Computed values

Crystal; Space group; Method; Free-carrier plasma frequency ωp [eV]
Hf5Al3N; P63/mcm; r2SCAN, from the optical spectrum; 2.72